r2SCAN+U+rVV10 predicts that double perovskite Gd₂ZnTiO₆ has a total magnetic moment per formula unit of 0.00 μB.
PBEsol+SOC gives tungsten titanium sulfide (WTi₂S₆) (P-31m) (remark: another spin order may be lower) a total magnetic moment per formula unit of 1.39 μB.
r²SCAN gives ScHfZnGa (P4mm) a total magnetic moment per formula unit of 0.1 μB.
r²SCAN predicts that strontium niobium oxide (Sr₄Nb₃O₁₀) (I4/mmm) has a total magnetic moment per formula unit of 0.00 μB.
r2SCAN+rVV10 predicts that BiMn2O6 (P-31m) has a total magnetic moment per formula unit of 5.26 μB.
r²SCAN gives TiCo4In11 (P2/m) (remark: the magnetic order is undecided) a total magnetic moment per formula unit of 0.00 μB.
r²SCAN predicts that YGeRuO₆ (P-31c) has a total magnetic moment per formula unit of 0.00 μB.
r²SCAN predicts that the Cr-Fe-Ni compound CrFeNi₂ (P4/mmm) has a total magnetic moment per formula unit of 0.00 μB.
LDA (VWN) gives 1T-MnSe₂ a total magnetic moment per formula unit of 2.80 μB.
optB86b-vdW gives cadmium iodide (CdI₂) (P4₂/nmc) a total magnetic moment per formula unit of 0.00 μB.
GGA-PBEsol predicts that the Ti-Au compound Ti₂Au₃ (P4/nmm) has a total magnetic moment per formula unit of 0.29 μB.
r²SCAN predicts that CaY₂Be₂Si₂O₁₀ (P2₁/c) has a total magnetic moment per formula unit of 0.00 μB.
TPSS gives magnesium zinc nickel fluoride (Mg₂ZnNiF₈) (P-1) (remark: another spin order may be lower) a total magnetic moment per formula unit of 2.00 μB.
r²SCAN gives zirconium arsenide (Zr₃As) (P4₂/n) a total magnetic moment per formula unit of 0.00 μB.
LDA gives sodium rhenium iodide (Na₂ReI₆) (R-3) (remark: another spin order may be lower) a total magnetic moment per formula unit of 3.00 μB.
r2SCAN+rVV10 predicts that CsSbTeO₆ (Imma) has a total magnetic moment per formula unit of 0.00 μB.
BEEF-vdW predicts that the Li-Sc-Au compound LiScAu (Cmcm) has a total magnetic moment per formula unit of 0.00 μB.
r2SCAN+rVV10 predicts that Rh2SiSe5 (Cm) has a total magnetic moment per formula unit of 0.00 μB.
r²SCAN predicts that the Zr-Tc-Au compound Zr₂TcAu (P4/mmm) has a total magnetic moment per formula unit of 0.00 μB.
r²SCAN gives Mn₄Co₈Ge₃Si (R-3m) a total magnetic moment per formula unit of 20.04 μB.
GGA-PBEsol predicts that neptunium nickel germanide (NpNi₂Ge₂) (I4/mmm) (remark: not the ground state) has a total magnetic moment per formula unit of 3.72 μB.
r2SCAN+U predicts that calcium silver nickel oxide (CaAg₃Ni₄O₁₂) (Im-3) has a total magnetic moment per formula unit of 3.0 μB.
r²SCAN gives magnesium aluminum sulfide (Mg₂Al₂S₅) (P-3m1) a total magnetic moment per formula unit of 0.00 μB.
PBE+U predicts that KNiN₃O₉ (P-6c2) has a total magnetic moment per formula unit of 0.00 μB.
r²SCAN gives lead indium selenide (PbInSe₂) (R-3m) a total magnetic moment per formula unit of 0.00 μB.
r²SCAN gives the Mn-Al compound MnAl (Pmma) a total magnetic moment per formula unit of 0.00 μB.
r²SCAN predicts that the Lu-Mn-Ni-Cu compound LuMnNi₃Cu (R3m) has a total magnetic moment per formula unit of 4.82 μB.
GGA-PBEsol gives the Mo-Co-Pt compound MoCo₄Pt (F-43m) a total magnetic moment per formula unit of 2.90 μB.
GGA-PBE predicts that the Hf-Ir compound Hf₃Ir (Pm-3n) has a total magnetic moment per formula unit of 0.00 μB.
r2SCAN+U predicts that sodium chromium fluoride (Na₃Cr₄F₁₂) (R-3) has a total magnetic moment per formula unit of 15.00 μB.
r²SCAN gives the Rh-Pt compound RhPt₄ (I4/m) a total magnetic moment per formula unit of 2.4 μB.
GGA-PBEsol gives indium chromium oxide (InCrO₂) (R-3m) (remark: other calculations of this phase find no net moment) a total magnetic moment per formula unit of 2.87 μB.